Computed values

Compound	Symmetry	Functional	Result
monoclinic Nb₄O₁₅Ta₂	Cm	PBEsol	volume of the conventional unit cell 534.5 Å³; number of formula units Z 2
rhombohedral Ir₃Te₂	R32	r2SCAN	cell volume (hexagonal axes) 301.3 Å³; number of formula units Z 3
cubic Ga₆NiSn₆Tm₄	Im-3m	PBE	cell volume 743.9 Å³; number of formula units Z 2
orthorhombic Mg₃N₃V	Cmcm	WC	unit cell volume 336.0 Å³; number of atoms in the cell 28
LaY2Fe3Si6	C2/m	HSE06	volume of the conventional unit cell 398.8 Å³; number of formula units Z 2
monoclinic O₆PtSSr₂	C2/m	PBE	volume of the unit cell 294.6 Å³; number of atoms in the cell 20
chalcopyrite AgTe₂Tl	-	TM	unit cell volume (16 atoms) 549.1 Å³
tetragonal CuNNa₂	P4/mmm	MACE-MPA-0 (machine-learned potential)	cell volume V (4 atoms) 86.56 Å³
tetragonal CoFe₄Zr₅	P4/mmm	PET-OMat-S (machine-learned potential)	volume of the conventional unit cell 159.6 Å³; number of atoms in the cell 10
orthorhombic BiLa₃Sb₃Y	Amm2	PET-OMat-S (machine-learned potential)	unit cell volume (16 atoms) 548.2 Å³
orthorhombic K₂O₂Zn	Ibam	PBE	unit-cell volume 351.0 Å³; number of formula units Z 4
Zr3C	R-3m	r2SCAN	unit cell volume (hexagonal axes, 12 atoms) 226.6 Å³
trigonal Al₄AsP₂Sb	P3m1	r2SCAN	volume of the unit cell 185.4 Å³; number of formula units Z 1
tetragonal AsIn₂Sb	P-4m2	PET-OMAD-S (machine-learned potential)	cell volume 125.4 Å³; number of atoms in the cell 4; volume per atom 31.36 Å³
monoclinic CrI₈Mg₃	C2/m	r²SCAN+U+rVV10	volume of the unit cell (24 atoms) 817.0 Å³
AgAuS	Ima2	rev-vdW-DF2	volume of the conventional unit cell (Z = 8) 542.0 Å³
Li3TaNb2Co3Al3	Imm2	PET-OMat-S+D3(BJ) (machine-learned potential)	volume of the unit cell (24 atoms) 305.3 Å³; volume per atom 12.72 Å³
tetragonal AsV₂	P4/nmm	PBEsol	cell volume V 81.36 Å³; number of formula units Z 2
tetragonal Hf₃O₈Si	I-42m	PET-OMAD-S (machine-learned potential)	unit cell volume 249.4 Å³; number of atoms in the cell 24
orthorhombic Cd₂MgS₃	Pmn2₁	LDA	volume of the conventional unit cell (12 atoms) 281.9 Å³; volume per atom 23.49 Å³
Ba2SrZr3O9	Cmmm	PBEsol	unit cell volume 433.8 Å³; number of atoms in the cell 30
tetragonal Cu₂Mg₃Tl	P4/mmm	PBEsol	unit cell volume (Z = 1) 107.9 Å³
trigonal BaCdO₂	P3₁21	PBEsol+D3(BJ)	volume of the conventional unit cell 225.6 Å³; number of formula units Z 3
monoclinic GaIrLa₂	P2₁/m	r2SCAN	volume of the conventional unit cell (8 atoms) 210.5 Å³